{"formula": "α-FeSi₂", "case": "+2% [001] uniaxial strain, lateral dimensions fixed", "xc": "LAK", "near-Fermi-level density of states (DOS, window half-width ≈ 0.2 eV) [states/eV per atom]": 0.386, "Fermi velocity averaged over the Fermi surface [10⁵ m/s]": 2.608, "E_strain [meV per atom]": 7.058, "uniaxial stress (+ tensile, − compressive) [GPa]": 9.058}
{"formula": "Ge₇Si₂C", "sg": "R3m", "xc": "MS2", "near-Fermi-level density of states (DOS, window half-width ≈ 0.2 eV) [states/eV per atom]": 0.060}
{"formula": "Cu3O", "sg": "P6322", "case": "on the lattice of Cu3N", "xc": "SG4", "near-Fermi-level density of states (DOS, window half-width ≈ 0.2 eV) [states/eV per atom]": 0.203}
{"formula": "Pd4CuIn5", "sg": "P3m1", "case": "+2% biaxial strain in the (0001) plane, other dimensions held", "xc": "DFT (r2SCAN)", "near-Fermi-level density of states (DOS, window half-width ≈ 0.2 eV) [states/eV per atom]": 0.424, "E_strain [meV per atom]": 5.942, "avg. in-plane stress (+ = tension) [GPa]": 2.695}